We ran PW91 on δ-AuSn (P63/mmc) (+1.6% biaxial strain in the (11-20) plane) and found that its N(E) within ~0.2 eV of EF is 0.352 states/eV per atom, its average electron speed at the Fermi level is 11.26 10⁵ m/s, its E_strain is 2.753 meV per atom and its mean biaxial stress (tension positive) is 1.204 GPa.
When LiV2ReO9 (P-3m1) is calculated with r2SCAN meta-GGA, the total magnetic moment per atom is 0.00 Bohr magnetons per atom.